First-principles data

DFT-r2SCAN run on TaC in contact with ZnTe (110) finished: specific interface energy γi = 1.49 J/m²
DFT-r2SCAN run on Ni2B in contact with O-terminated diamond (100) finished: specific interface energy γi = -0.47 J/m²
DFT-r2SCAN run on Ta3B4 in contact with 3C-SiC (110) finished: specific interface energy γi = 3.15 J/m²
DFT-r2SCAN run on TiN in contact with β-Ga2O3 (100) finished: specific interface energy γi = 0.46 J/m²